{"formula": "strontium aluminum antimonide (Sr3AlSb3)", "sg": "Cmce", "case": "substitutional O on the Sb site (O_Sb), at (0, 0.21, 0.39), Wyckoff 8f", "xc": "r2SCAN+rVV10 with HSE06 band edges", "transition level (+/-) above E_v [eV]": 0.74, "transition level (+/-) below E_c [eV]": 0.28}
{"formula": "Ca2MgPtO6", "sg": "P21/c", "xc": "r²SCAN", "site-resolved magnetic moment (Pt) [Bohr magnetons]": 0.57}